Formula	Symmetry	System	Method	Solution energy of Ga [eV]	Gallium solution energy E_sol at saturation [eV]	Relaxation volume of the Ga solute [Å3]	Heat of solution at saturation minus that from the element [eV]
ThGe3	Cmcm, No. 63	dilute-limit Ga incorporation	r2SCAN meta-GGA	-0.07	0.04	2.4	0.10